crystal & space group & method & result \\
\hline
Nb2FeIr2CoAl2 & P-4m2 & PBEsol & total magnetic moment per atom 0.36 μ_B/atom \\
SbB₃O₆ & C2 & G0W0 with the Bethe-Salpeter equation (from r2SCAN) & lowest zero-momentum exciton energy EX (G0W0/BSE) 6.02 eV; theoretical exciton binding energy included in the optical gap 1.10 eV \\
Li8PtO6 & R-3 & HSE06 & theoretical Eg^dir 4.02 eV; theoretical band gap in the presence of spin-orbit coupling 4.01 eV; theoretical smallest same-k valence-to-conduction gap with SOC 4.01 eV \\
Au₆Mg₈Sc & R-3 & r2SCAN & bulk modulus B 76 GPa \\
GaCuHf & P6₃/mmc & r2SCAN & Im ε_inter at ħω = 0.5 eV 20; Im ε_inter at ħω = 0.75 eV 11; Im ε_inter at ħω = 1 eV 15; Im ε_inter at ħω = 1.25 eV 17; Im ε_inter at ħω = 1.5 eV 16; Im ε_inter at ħω = 2 eV 14 \\
ZnC2S2O6F6 & R-3 & HSE06 & theoretical Eg^dir 8.33 eV; theoretical band gap in the presence of spin-orbit coupling 8.14 eV \\
MnEuCsO₃ & Cmcm & r2SCAN+U & largest local spin moment inside an integration sphere 6.10 μ_B; energy by which the best altermagnetic configuration is favored over the best non-altermagnetic one -24 meV per magnetic atom \\
Ba₄O₃(01-18) surface & R-3m & r2SCAN+rVV10 & work function Φ 2.59 eV \\